Computed values

SiO$_{2}$ (silica) (I-42d) | r2SCAN | cell volume 178.9 Å³ | number of atoms in the cell 12 | volume per atom 14.91 Å³
IrCuAl2 (P4/mmm) | r2SCAN+SOC | unit cell volume (Z = 1) 52.63 Å³
N3 Nb1 Ti1 V1 (I4mm) | r2SCAN | conventional cell volume 116.8 Å³ | number of atoms in the cell 12
Al2 As3 In2 Sb1 (R3m) | r2SCAN | cell volume (hexagonal axes) 650.7 Å³ | number of formula units Z 3
Au4 Ga1 La2 Sn1 Zn2 (C222) | HSE03 | cell volume 440.9 Å³ | number of formula units Z 2
In1 Sn1 Sr1 (P6$_{3}$/mmc) | r2SCAN | unit cell volume 379.5 Å³ | number of atoms in the cell 12
Mo1 Ta3 W2 (Cmmm) | PET-OMAD-S (machine-learned potential) | unit cell volume (24 atoms) 394.9 Å³ | volume per atom 16.46 Å³
Mg1 Mn2 Na2 O6 (R-3) | r2SCAN+U | unit-cell volume (hexagonal axes, 33 atoms) 359.7 Å³